Computed values

At the GGA-PBEsol level, Ba2ZrPbO6 (P4/mmm) shows a volume of the unit cell (10 atoms) of 151.9 Å³.

According to r²SCAN, Pd6CuZn2 (Fmmm) has a volume of the unit cell of 507.5 Å³ and a number of formula units Z of 4.

At the GGA-PBEsol level, vacancy-ordered double perovskite Cs2TiCl6 shows a volume of the unit cell of 1054 Å³, a number of formula units Z of 4 and a volume per atom of 29.28 Å³.

According to GAM, CdAsP (I2_12_12_1) has a volume of the unit cell (Z = 4) of 311.6 Å³ and a volume per atom of 25.97 Å³.

According to r²SCAN, TiCo (Pm-3m) (remark: not the ground state) has a volume of the unit cell (Z = 1) of 26.64 Å³.

At the r²SCAN level, Li6FeN4 (P42/nmc) shows a volume of the unit cell of 198.0 Å³ and a number of atoms in the cell of 22.

At the LAK level, Pb2CdSnTe4 (P2/m) shows a volume of the unit cell of 279.1 Å³ and a number of atoms in the cell of 8.

According to r²SCAN+rVV10, antifluorite K2S has a volume of the unit cell (12 atoms) of 398.4 Å³ and a volume per atom of 33.20 Å³.